crystal & symmetry & case & functional & result \\
\hline
ScTaNi2Pt4 & Pmm2 & - & r2SCAN & average volume per atom 15 Å^3/atom \\
trigonal Ni₂CuAl₃ & P-3m1, no. 164 & using the Pd₂CuAl₃ cell parameters & PBEsol & lowest zone-center optical phonon frequency (negative if imaginary) 75.66 1/cm \\